crystal & space group & method & centre of the filled O p states [eV] \\
\hline
Sr$_{10}$Ni$_5$O$_{19}$ & C2/m & r2SCAN & -2.03 \\